Simulation summary

Calculations on Sb3Si3Zr10 [P-62m] with r²SCAN yield a unit-cell volume of 334.4 Å³, a number of formula units Z of 1 and a volume per atom of 20.90 Å³.

Calculations on NaCl-type barium sulfide with LDA yield a unit-cell volume of 249.5 Å³ and a number of atoms in the cell of 8.